Calculated properties

| compound | symmetry | method | result |
|---|---|---|---|
| Mg3Au2 | I4/mmm | r2SCAN | V/N 18 Å³/atom |
| ZnTaO3 | No. 2 | r2SCAN | m*_DOS (electrons) 1.1 m₀; conduction-band effective DOS at 300 K 3e+19 per cm³; energy of the next conduction band above the lowest one 0.30 eV; hole effective mass m_h* 0.98 m₀; valence-band density-of-states effective mass 2.1 m₀; effective density of states in the valence band at 300 K 7.9e+19 per cm³ |